Calculated properties

Formula  Symmetry  Case  Method  Result
BaMg2Al2N4  Cm  at 300 K  r²SCAN  κ_ph 13 W/(m·K); k_L (no isotope scattering) 13 W/(m·K); κ_lat (grain size 100 nm) 6.9 W/(m·K); thermal diffusivity of the lattice 5.4 mm²/s; isochoric volumetric heat capacity 2.34 MJ/(m³ K); anharmonic phonon line width in % of frequency (heat-capacity-weighted average) 0.96
Ca3PbH2  Cmcm  at 300 K  r²SCAN  phonon thermal conductivity along the a axis 1.9 W/(m·K); phonon thermal conductivity along b 1.8 W/(m·K); LTC along the c-axis 3.0 W/(m·K)
BaSr7MnTi7O24  R3m  at 300 K  r2SCAN+U  phonon thermal conductivity along the a axis 5.0 W/(m·K); phonon thermal conductivity along b 5.0 W/(m·K); LTC along the c-axis 5.2 W/(m·K)
La4O4Se2S  Amm2  at 300 K  r²SCAN  κ_ph 4.0 W/(m·K); k_L (no isotope scattering) 4.0 W/(m·K); κ_lat (grain size 100 nm) 3.0 W/(m·K); thermal diffusivity of the lattice 2.2 mm²/s; isochoric volumetric heat capacity 1.79 MJ/(m³ K); anharmonic phonon line width in % of frequency (heat-capacity-weighted average) 2.1